melt-quenched amorphous Te₆₈Ge₃₂; r2SCAN with HSE06's shift (remark: a learned potential made the glass; this method failed a lab check: Tauc gap, between like materials); calculated Tauc gap 0.479 eV
SrTbCuSe3 (Cmcm); r²SCAN; distance to the next valence band 0.00 eV
K₃HCl₂ (Immm, no. 71); r2SCAN+rVV10; quadrupole coupling size (Cl) 0.852 MHz; highest NQR line (Cl) 0.442 MHz
La₃NiPt₂Sn₃ (P-62m, no. 189); r²SCAN; electrons per atom (filled shells, Pt 5d) 8.9; band centre from the Fermi level (filled shells, Pt 5d) -3.55 eV; electrons per atom (filled shells, Sn 5s) 1.4; band centre from the Fermi level (filled shells, Sn 5s) -7.64 eV; electrons per atom (filled shells, Sn 5p) 2.7; band centre from the Fermi level (filled shells, Sn 5p) -2.87 eV
Sr₂NiO₄ (Fd-3m, no. 227); r2SCAN+U; magnetic moment 0.57 μB per atom
GdZnSbO (P4/nmm); r²SCAN; formation energy -1.84 eV per atom
C₇H₁₂N₆ (P-1, no. 2); r2SCAN+rVV10; nearest neighbours (H–N) 1.02 Å; nearest neighbours (C–H) 1.08 Å; nearest neighbours (C–N) 1.29 Å; nearest neighbours (C–C) 1.40 Å
Zn₂TiO₄ (dizinc titanate) (Fd-3m, no. 227); r²SCAN; field gradient's asymmetry (O) 0.00; quadrupole coupling size (O) 1.32 MHz; highest NQR line (O) 0.395 MHz
MnFe (P6mm); HISS; magnetic moment 3.40 μB per atom
Al₆C₃N₂ (R-3m, no. 166); r2SCAN + spin-orbit coupling (remark: The undoped crystal's own electrons and holes change the coefficient by 10 μV/K or more up to 10²⁰ per cm³ at 300 K, up to 10²¹ at 600 K and up to 10²¹ at 900 K, and the second set's often at heavier doping and lower temperature too. Those values, of which some even have their sign reversed, hang on the gap, and on giving electrons and holes the same relaxation time. r2SCAN can close a real gap. HSE06 gives these bands a gap of 0.40 eV); undoped conductivity over relaxation time (a, 300 K) 9.2 ×10¹⁸ per Ω m s; undoped conductivity over relaxation time (a, 600 K) 19 ×10¹⁸ per Ω m s; undoped conductivity over relaxation time (a, 900 K) 28 ×10¹⁸ per Ω m s; undoped conductivity over relaxation time (c, 300 K) 0.024 ×10¹⁸ per Ω m s; undoped conductivity over relaxation time (c, 600 K) 0.043 ×10¹⁸ per Ω m s; undoped conductivity over relaxation time (c, 900 K) 0.063 ×10¹⁸ per Ω m s
CePdIn₂ (Cmcm, no. 63); r²SCAN; plasma frequency 3.16 eV; rms Fermi velocity 3.62 ×10⁵ m/s; resistivity times mean free path 19.5 ×10⁻¹⁶ Ω m²; lowest plasma frequency 3.03 eV; highest plasma frequency 3.35 eV; resistivity times mean free path along best axis 18.1 ×10⁻¹⁶ Ω m²
LiLaO₂ (P2₁/c, no. 14); HSE; calculated band gap 5.19 eV
ScSe₅ (Cmcm, no. 63), sulfur incorporated on the selenium sublattice (3-fold site), on 1 of 30 sublattice sites; rVV10 (remark: doubtful: the cells may differ in a second way, such as a distortion that only some of them made, so their differences needn't come from the stated change); density of states within about 0.4 eV of the Fermi level 0.517 states/eV per atom
Fr₂BiCuBr₆ (Fm-3m, no. 225); r2SCAN+rVV10; energy above hull 13 meV/atom; density 5.98 g/cm³; formation energy with spin-orbit coupling -1.218 eV/atom
LaOBr(001)/rhombohedral InSe(0001) junction; r2SCAN+rVV10; work of separation 0.182 J/m²; shortest distance across 3.58 Å; interface dipole -0.0105 eV
C6H6NNaO3S (P21/c), F on O's site, site 4e at 0.09 0.24 0.46; HSE; transition level above valence band (+1/-1) 1.93 eV; transition level below conduction band (+1/-1) 2.20 eV
MnRh₂In (P4/mmm, no. 123), (001) in-plane biaxial strain of +1%; HSE; magnetic moment 1.22 μB per atom
CsLiTiF₆ (P312, no. 149), (11-20) surface plane, 5.3 Å thick; HSE; mean distance to the nearest neighbour 1.970 Å; distance between the film's outermost nuclei 6.153 Å; shortest distance between two atoms 1.772 Å
Heusler Ru₂TiSi; HSE06 + spin-orbit coupling; undoped Seebeck coefficient with scattering by density of states (600 K) 419 μV/K; undoped Seebeck coefficient with scattering by density of states (900 K) 304 μV/K
W₄Ru₂CoCu (Amm2, no. 38); optB88-vdW; density of states within about 0.2 eV of the Fermi level 0.711 states/eV per atom
Bi2SeSI2 (Pm); r2SCAN+rVV10 shifted to the HSE06 gap; refractive index at 589 nm (at 15° from a) 3.11; refractive index at 589 nm (at 12° from c) 3.41; refractive index at 589 nm (along b) 3.51
TaF₅ (tantalum(V) fluoride) (C2/m, no. 12); r2SCAN + spin-orbit coupling; valence spin splitting 0.00 meV; valence spin splitting coefficient α 0.00 eV Å; conduction spin splitting 0.00 meV; conduction spin splitting coefficient α 0.00 eV Å
Hf₂NiPd₃ (P4mm, no. 99); r²SCAN; interband ε2 (0.5 eV) 35; interband ε2 (0.75 eV) 29; interband ε2 (1 eV) 22; interband ε2 (1.25 eV) 14; interband ε2 (1.5 eV) 11; interband ε2 (2 eV) 10
Sc₃Pd₃Ge₂Si (P-62m, no. 189); r²SCAN; permittivity at 633 nm (ε1) 4.0; permittivity at 633 nm (ε2) 17
SrInAs (Pnma, no. 62), conduction-band electrons; r2SCAN + spin-orbit coupling (remark: The undoped crystal's own electrons and holes change the coefficient by 10 μV/K or more up to 10²⁰ per cm³ at 300 K, up to 10²¹ at 600 K and up to 10²¹ at 900 K, and the second set's often at heavier doping and lower temperature too. Those values hang on the overlap, and on giving electrons and holes the same relaxation time. r2SCAN can close a real gap. HSE06 gives these bands no gap); highest power factor over relaxation time (300 K) 3.8 ×10¹⁰ W/(m K² s); highest power factor over relaxation time (600 K) 11 ×10¹⁰ W/(m K² s); highest power factor over relaxation time (900 K) 16 ×10¹⁰ W/(m K² s)
WBeB (P6₃/mmc, no. 194); r²SCAN; shear modulus 229.8 GPa; Young's modulus 544 GPa
LaScCu₂As₄ (P4mm, no. 99); r²SCAN; interband ε2 (3 eV) 15; interband ε2 (5 eV) 8.6
Ca₃AgGa (Cmcm, no. 63); r²SCAN; nearest neighbours (Ca–Ga) 3.11 Å; nearest neighbours (Ca–Ag) 3.14 Å
Ba(N₃)₂ (barium diazide) (P2₁/m, no. 11), carbon incorporated on the nitrogen sublattice, atomic position 2e: 0.35, 0.25, 0.89; r2SCAN with HSE06 band edges; transition level above valence band (0/-1) 1.61 eV; transition level below conduction band (0/-1) 3.49 eV
Ba₃Ru₂O₇ (Cmmm, no. 65); r2SCAN+rVV10; field gradient Vzz (Ru) 2.73 ×10²¹ V/m²; field gradient's asymmetry (Ru) 0.19; quadrupole coupling size (Ru) 30.4 MHz; highest NQR line (Ru) 9.04 MHz
O (C2/m), at 4.5 GPa; PBEsol+D3(BJ) (remark: doubtful); hole mass (harmonic mean over directions) 2.063 m_e
cubic CdS(100) on top of InP(100), fit 2; HSE; valence offset (film less substrate) -0.63 eV; vs lab value: the interface of InP with CdS: valence band offset 0.77 eV (in size, (100) face, crystalline CdS on InP(100), photoemission)